Computed values

When Na5NpO4 (C2/m) is calculated with DFT-r2SCAN, the energy above hull is 50 meV/atom, the cohesive energy is 4.09 eV/atom, the density is 4.08 g/cm³ and the formation energy with spin-orbit coupling is -1.983 eV/atom.
When CsPuSnCl6 (C2) is calculated with r2SCAN+rVV10, the energy above hull is 72 meV/atom, the cohesive energy is 3.76 eV/atom, the density is 3.58 g/cm³ and the formation energy with spin-orbit coupling is -1.984 eV/atom.
We ran r2SCAN+rVV10 on NpHCl6 (P-1) and found that its energy above hull is 34 meV/atom, its cohesive energy is 3.41 eV/atom, its density is 3.59 g/cm³ and its formation energy with spin-orbit coupling is -1.536 eV/atom.
We ran r2SCAN+rVV10 on barium ditelluride (BaTe2) (C2/m) and found that its energy above hull is 85 meV/atom, its cohesive energy is 3.76 eV/atom, its density is 5.43 g/cm³ and its formation energy with spin-orbit coupling is -1.342 eV/atom.
When Ca2Mn(AsO4)2·2H2O (P21/c) is calculated with r2SCAN+U, the energy above hull is 0.0 meV/atom and the density is 3.62 g/cm³. As measured, Ca2Mn(AsO4)2·2H2O (P21/c) has a density of 3.67 g/cm³ (brandtite).
When Ba3Co2RuO9 (Cm) is calculated with r2SCAN+U, the energy above hull is 10 meV/atom and the density is 6.49 g/cm³.
We ran r2SCAN+rVV10 on KMgAsI6 (P312) and found that its energy above hull is 41 meV/atom, its cohesive energy is 2.44 eV/atom, its density is 4.18 g/cm³ and its formation energy with spin-orbit coupling is -0.818 eV/atom.
When Ag3CuF7 (Cc) is calculated with r2SCAN+U, the energy above hull is 45 meV/atom and the density is 5.72 g/cm³.
When Mg2MnI6 (P-31m) is calculated with r2SCAN+U+rVV10, the energy above hull is 0.0 meV/atom, the density is 4.67 g/cm³ and the formation energy with spin-orbit coupling is -1.079 eV/atom.
When BaSrCu3AmO7 (Pmm2) is calculated with r2SCAN+U (remark: One compound that might be among its lowest competing phases, Ba8Sr2Cu15Am5O35 (structure by analogy, space group Pmm2, with 65 atoms in its primitive cell), went uncalculated, so the energy above the hull may be too low), the energy above hull is 68 meV/atom.
We ran r2SCAN+rVV10 on Cs2K3CuSb2 (R-3m) and found that its energy above hull is 24 meV/atom, its cohesive energy is 2.26 eV/atom, its density is 3.80 g/cm³ and its formation energy with spin-orbit coupling is -0.500 eV/atom.
When K2MnInCl6 (P-1) is calculated with r2SCAN+U+rVV10, the energy above hull is 66 meV/atom and the density is 2.81 g/cm³.
We ran r2SCAN+rVV10 on Cs3GdO3 (C2/m) and found that its energy above hull is 52 meV/atom, its cohesive energy is 4.28 eV/atom and its density is 5.41 g/cm³.
When Cs4Os2OCl10 (Pbca) is calculated with r2SCAN+rVV10, the energy above hull is 12 meV/atom, the cohesive energy is 3.73 eV/atom, the density is 4.29 g/cm³ and the formation energy with spin-orbit coupling is -1.597 eV/atom.
When Rb3K2TlBr6 (C2/m) is calculated with r2SCAN+rVV10, the energy above hull is 10 meV/atom, the cohesive energy is 3.10 eV/atom, the density is 3.74 g/cm³ and the formation energy with spin-orbit coupling is -1.785 eV/atom.
We ran r2SCAN+U on Cs3TlNi2F9 (P-3m1) and found that its energy above hull is 57 meV/atom, its density is 6.01 g/cm³ and its formation energy with spin-orbit coupling is -2.501 eV/atom.
We ran r2SCAN+rVV10 on Rb3La2BiTe6 (C2/m) and found that its energy above hull is 8 meV/atom, its cohesive energy is 3.77 eV/atom, its density is 5.25 g/cm³ and its formation energy with spin-orbit coupling is -1.371 eV/atom.
We ran DFT-r2SCAN on AcCuS2 (P21/c) and found that its energy above hull is 17 meV/atom, its cohesive energy is 5.02 eV/atom, its density is 6.19 g/cm³ and its formation energy with spin-orbit coupling is -1.685 eV/atom.
When PbInSbBr6 (P-31c) is calculated with r2SCAN+rVV10, the energy above hull is 130 meV/atom, the cohesive energy is 2.70 eV/atom, the density is 4.66 g/cm³ and the formation energy with spin-orbit coupling is -0.729 eV/atom.
We ran r2SCAN+rVV10 on Y5GaS9 (P-1) and found that its energy above hull is 30 meV/atom, its cohesive energy is 5.63 eV/atom and its density is 3.52 g/cm³.
We ran r2SCAN+rVV10 on Na2Ca3Cl8 (C2/m) and found that its energy above hull is 34 meV/atom, its cohesive energy is 4.06 eV/atom and its density is 2.10 g/cm³.
We ran r2SCAN+U on Cs4NaPu3O12 (I4/m) and found that its energy above hull is 8 meV/atom and its density is 7.11 g/cm³.
We ran r2SCAN+U on Sc3TiO6 (P-1) and found that its energy above hull is 4 meV/atom and its density is 3.96 g/cm³.
We ran DFT-r2SCAN on Bi4Ta2O11 (P-1) and found that its energy above hull is 0.0 meV/atom, its cohesive energy is 5.41 eV/atom, its density is 9.22 g/cm³ and its formation energy with spin-orbit coupling is -1.985 eV/atom. In experiments on Bi4Ta2O11 (phase not stated), the density is 9.306 g/cm³ (from XRD lattice parameters).
We ran r2SCAN+rVV10 on C12H6Br4 (C2/c) and found that its energy above hull is 190 meV/atom, its cohesive energy is 5.05 eV/atom and its density is 2.51 g/cm³.
When silica (SiO2) (Fd-3m) is calculated with DFT-r2SCAN, the energy above hull is 25 meV/atom, the cohesive energy is 6.45 eV/atom and the density is 1.97 g/cm³. In experiments on it, the density is 2.229 g/cm³ (high cristobalite (cubic), phase stable at 1470-1723 C). In experiments on SiO2 (phase not stated), the cohesive energy is 6.43 eV per atom (heats of formation).
When AsTeCl (P3m1) is calculated with r2SCAN+rVV10, the energy above hull is 0.0 meV/atom, the cohesive energy is 2.70 eV/atom, the density is 4.93 g/cm³ and the formation energy with spin-orbit coupling is -0.405 eV/atom.
We ran DFT-r2SCAN on CsRb3Zn2Pb2 (Pm) and found that its energy above hull is 8 meV/atom, its cohesive energy is 1.65 eV/atom, its density is 4.64 g/cm³ and its formation energy with spin-orbit coupling is -0.219 eV/atom.
We ran DFT-r2SCAN on Nd2(C2O4)(HPO3)2·4H2O (P-1) (remark: 4f levels left out) and found that its energy above hull is 114 meV/atom and its density is 3.02 g/cm³.
We ran r2SCAN+rVV10 on RbCdSnBr5 (C2/c) and found that its energy above hull is 77 meV/atom, its cohesive energy is 2.79 eV/atom, its density is 4.05 g/cm³ and its formation energy with spin-orbit coupling is -1.150 eV/atom.
We ran DFT-r2SCAN on Tl2TcCl2F4 (C2/m) and found that its energy above hull is 31 meV/atom, its cohesive energy is 3.76 eV/atom, its density is 5.85 g/cm³ and its formation energy with spin-orbit coupling is -1.878 eV/atom.
We ran DFT-r2SCAN on Sr2CdWO6 (P2_1/c) and found that its energy above hull is 0.0 meV/atom, its cohesive energy is 5.60 eV/atom, its density is 6.90 g/cm³ and its formation energy with spin-orbit coupling is -2.628 eV/atom.